Calculated properties

According to PBEsol+U+V (U and V by linear response), AgRhF6 (P-1, #2) (element: Rh) has a maximum atomic moment m_max within PBEsol+U+V of 0.58 μ_B.